Calculated properties

[r²SCAN] Ti4Co5Zn (space group P4/mmm): resistivity times mean free path along worst axis = 269 ×10⁻¹⁶ Ω m²
[r²SCAN] Sr3BaNa8 (space group P3m1, No. 156): permittivity at 633 nm (ε1) = -8.3, permittivity at 633 nm (ε2) = 2.6